According to r²SCAN+rVV10, C₂H₃CuN₄S (space group P2₁/c, no. 14) has a field gradient Vzz (Cu) of -3.60 ×10²¹ V/m², a field gradient's asymmetry (Cu) of 0.74, a quadrupole coupling size (Cu) of 19.1 MHz, a highest NQR line (Cu) of 10.4 MHz, a field gradient Vzz (S) of 22.0 ×10²¹ V/m² and a field gradient's asymmetry (S) of 0.27. According to r²SCAN+rVV10, InZrSb (space group P4/nmm, no. 129) has a field gradient Vzz (Zr) of 2.06 ×10²¹ V/m², a field gradient's asymmetry (Zr) of 0.00, a quadrupole coupling size (Zr) of 8.75 MHz, a highest NQR line (Zr) of 2.63 MHz, a field gradient Vzz (In) of -7.57 ×10²¹ V/m² and a field gradient's asymmetry (In) of 0.00. According to r2SCAN meta-GGA, ZnPt₅Ni₂Y₂ (space group P4/mbm, no. 127) has a field gradient Vzz (Y) of -3.70 ×10²¹ V/m², a field gradient's asymmetry (Y) of 0.69, a field gradient Vzz (Ni) of 3.31 ×10²¹ V/m², a quadrupole coupling size (Ni) of 13.0 MHz and a highest NQR line (Ni) of 6.49 MHz. According to r²SCAN+rVV10, MoO2(TeO3) (space group P21/c) has a field gradient Vzz (Mo) of -6.95 ×10²¹ V/m², a field gradient's asymmetry (Mo) of 0.90, a quadrupole coupling size (Mo) of 3.70 MHz, a highest NQR line (Mo) of 0.994 MHz, a field gradient Vzz (Te) of -45.5 ×10²¹ V/m² and a field gradient's asymmetry (Te) of 0.28.